formula; symmetry; system; functional; result
Al5 Mo1; P6₃22, #182; -; LDA (VWN); N(E) within ~0.4 eV of E_F 0.199 states/eV per atom
Cd2 Mg1 Se2 Te1; C2/m, #12; -; DFT-PBEsol; "N(E) within ~0.4 eV of E_F 0.191 states/eV per atom; highest Γ-point phonon frequency of the simulation cell 234.3 cm-1"
La2 Mg1 Ni3 Sb4; P4̄m2, #115; -; DFT (LDA); N(E) within ~0.4 eV of E_F 0.383 states/eV per atom
Au6 Hf3 Ti1 Zr2; Cmm2, #35; -; r²SCAN+D3(BJ); N(E) within ~0.4 eV of E_F 0.487 states/eV per atom
Pt1 Se8 Sn2 Ti1; P2/m, #10; V_{Se}⁰ defect (next to 1 Sn and 2 Ti), simulation box of 24 atoms; DFT-HSE06; N(E) within ~0.4 eV of E_F 0.074 states/eV per atom
Nb2 Re1 S8 Ta1; P6̄m2, #187; -; DFT (LDA); N(E) within ~0.4 eV of E_F 0.639 states/eV per atom
Gd1 Te3; -; Se_{Te} defect (6-fold site) in a sheet, on 1 of 24 sublattice sites; DFT-r2SCAN; "N(E) within ~0.4 eV of E_F 0.240 states/eV per atom; net spin magnetisation per cell 55.76 μB; maximum site-projected spin moment 7.081 μB"
C2 Si1 V1; P3m1, #156; neutral vanadium self-interstitial, simulation box of 48 atoms; r²SCAN-L; N(E) within ~0.4 eV of E_F 0.448 states/eV per atom
ZrVMo2N4; P2/m; P2/m order with 67% unlike pairs; DFT-HSE06; N(E) within ~0.4 eV of E_F 0.355 states/eV per atom
L12 Pt₃Al; -; Sn_{Al} defect, on 1 of 8 sublattice sites; DFT-HSE06; N(E) within ~0.4 eV of E_F 0.472 states/eV per atom
Ni5 Pt1 Si6; Pmm2, #25; -; WC; N(E) within ~0.4 eV of E_F 0.281 states/eV per atom
Cr1 N4 Ti2 Zr1; I4/mmm, #139; -; DFT-r2SCAN; "N(E) within ~0.4 eV of E_F 0.418 states/eV per atom; electron spin polarization in an energy window around E_F 20.00 %; maximum site-projected spin moment 2.900 μB"